compound; space group; case; theory; remark; result
monoclinic Mg3Ga2Cl8; C2/m; -; HSE06; -; "theoretical smallest direct gap 4.94 eV; theoretical fundamental gap including spin–orbit effects 4.93 eV"
trigonal Na14Cd2O9; P-3; Na vacancy, 2c position, (x, y, z) = (0, 0, 0.25), growth chemical potentials minimizing the defect's E_form; r²SCAN with HSE06 band edges; further charges may be stable; defect formation energy with E_F halfway between the VBM and CBM 0.77 eV
TbIrGe; Pnma; -; r²SCAN; -; "Ge 4p PDOS per atom integrated over occupied states 2.9; normalized first moment of the occupied Ge 4p projected density of states about E_F -3.58 eV"
Rb4Mg3H10; I4/mmm; -; r²SCAN; -; "m_e* (DOS) 1.2 m0; N_C (300 K) 3.3e+19 cm⁻³; energy of the next conduction band above the lowest one 0.89 eV; hole mass 1.3 m0; effective hole mass for density of states calculations 2.8 m0; N_V (300 K) 1.2e+20 cm⁻³"